Computed values

compound & space group & method & result \\
\hline
rhombohedral KTiS$_2$ & #166 & MACE-MPA-0 (machine-learned potential) & conventional cell volume (hexagonal axes) 251.5 Å³; number of formula units Z 3 \\
orthorhombic UReB$_4$ & #65 & r²SCAN & conventional cell volume (24 atoms) 244.2 Å³ \\
tetragonal V$_2$OCl$_4$ & #131 & r2SCAN+U+rVV10 & conventional cell volume 617.4 Å³; number of atoms in the cell 28; volume per atom 22.05 Å³ \\
BaMnMo2O8 & R-3 & r2SCAN+U & conventional cell volume (hexagonal axes) 532.8 Å³; number of formula units Z 3 \\
CsKPtCl3Br3 & R3m & GGA-PBEsol & conventional cell volume (hexagonal axes) 802.6 Å³; number of atoms in the cell 27; volume per atom 29.73 Å³ \\
orthorhombic SrAgAl & #44 & r²SCAN & conventional cell volume (Z = 4) 301.8 Å³ \\
tetragonal Zr$_2$Ta$_2$AgAu & #99 & HSEsol & conventional cell volume 112.1 Å³; number of formula units Z 1 \\
monoclinic Ca$_2$LaSbO$_6$ & #14 & r²SCAN & conventional cell volume 280.1 Å³; number of atoms in the cell 20 \\